First-principles data

With r²SCAN+rVV10, we obtain for Co<sub>2</sub>PtTe<sub>6</sub> (P-31m) a Co 3d partial density of states at the Fermi level per eV per Co atom of 0.42, a Pt 5d partial density of states at the Fermi level per eV per Pt atom of 0.10, a Te 5s partial density of states at the Fermi level per eV per Te atom of 0.010 and a Te 5p partial density of states at the Fermi level per eV per Te atom of 0.42.